Simulation summary

With DFT (LDA), we obtain for MgZnCdSe₂Te (space group No. 36) a unit cell volume of 635.6 Å³ and a number of formula units Z of 4. With DFT-PBE, we obtain for ZrSi4C4Sn (space group Imm2) a unit-cell volume of 266.1 Å³ and a number of atoms in the cell of 20. Calculations on CdP2 (space group Pna21) with DFT-r2SCAN yield a cell volume (Z = 4) of 280.2 Å³. With r²SCAN+D3(BJ), we obtain for ScIn₃O₄Cl₂Br₂ (space group No. 42) a cell volume (Z = 4) of 968.7 Å³. With r²SCAN+rVV10, we obtain for NaLuCl4 (space group Pbcn) a unit cell volume of 625.0 Å³ and a number of formula units Z of 4. Calculations on copper (Cu) (space group No. 213) with DFT-PBEsol yield a unit cell volume (20 atoms) of 234.8 Å³ and a volume per atom of 11.74 Å³. With DFT-r2SCAN, we obtain for LiTiPt₆ (space group No. 123) a volume of the unit cell (8 atoms) of 117.2 Å³. With DFT-r2SCAN, we obtain for CuAsSe (space group No. 11) a volume of the conventional unit cell (Z = 2) of 108.3 Å³. With r²SCAN+rVV10, we obtain for Na₄Ag₂MnCl₈ (space group No. 129) a volume of the unit cell of 670.5 Å³, a number of atoms in the cell of 30 and a volume per atom of 22.35 Å³. Calculations on Al(OH)F2 (space group Cc) with DFT-r2SCAN yield a unit cell volume (Z = 4) of 171.6 Å³. Calculations on Sn₃PtS₈ (space group No. 164) with HSE06+D3 yield a cell volume of 265.7 Å³ and a number of formula units Z of 1. With DFT-r2SCAN, we obtain for NASICON-type BaZr₄(PO₄)₆ a unit cell volume (hexagonal axes) of 1571 Å³, a number of atoms in the cell of 105 and a volume per atom of 14.96 Å³.